First-principles data

monoclinic Mg2CuLiO4 (C2/c)
functional: HSE06
calculated energy band gap: 1.99 eV

RbLiZrS3 (P21/m)
functional: r2SCAN
electron effective mass: 1.10 m_0

tetragonal ThCaH4 (P4/mmm)
functional: PBEsol
ρ: 5.93 g/cm^3
formation energy with respect to competing phases: 2 meV atom⁻¹
N(EF): 0.26 per eV per atom

TiGaAl (P4/nmm)
functional: LAK
remark: doubtful: it includes the strain energy of another functional's geometry
E_form: -0.34 eV atom⁻¹

cubic AlCoMnNb (F-43m)
functional: r2SCAN
Pugh's ratio B/G: 1.64
speed of longitudinal sound waves: 7.22 km s⁻¹
S-wave velocity VS: 4.19 km s⁻¹
average speed of sound: 4.65 km s⁻¹
Debye characteristic temperature: 590 K
κL,min: 1.6 W/mK

rhombohedral SnAlMo3Nb3 (R3)
functional: r2SCAN
bulk modulus K: 199 GPa

orthorhombic dipotassium yttrium pentafluoride (Pnma)
functional: r2SCAN + spin-orbit coupling
VB spin splitting: 0.00 meV
spin-splitting parameter α of the valence band: 0.00 eV Å
SOC-induced conduction-band spin splitting: 0.00 meV
CB spin-splitting coefficient α: 0.00 eV Å

tetragonal BiLu2O2 (I4/mmm), at a pressure of 16 GPa
functional: HSE06
calculated energy band gap: 0.00 eV
experimental value: BiLu2O2 (ThCr2Si2 type, I4/mmm) at ambient pressure: band gap 0 eV (a metal, no gap)

monoclinic C7H7AgO3S (P2_1/c)
functional: r2SCAN+rVV10
mean net atomic charge of Ag from Bader analysis: 0.76 e
mean net atomic charge of H from Bader analysis: 0.05 e
mean net atomic charge of C from Bader analysis: -0.05 e
mean net atomic charge of O from Bader analysis: -1.38 e
mean net atomic charge of S from Bader analysis: 3.34 e

monoclinic Au2PdF8 (P2_1/c)
functional: r2SCAN
net spin moment: 0.00 μB/atom

Li4HoSc3Se8 (R-3m)
functional: r2SCAN
E_hull: 6 meV atom⁻¹
ρ: 4.70 g/cm^3

tetragonal PdY2 (I4/mmm)
functional: r2SCAN
mean net atomic charge of Pd from Bader analysis: -2.00 e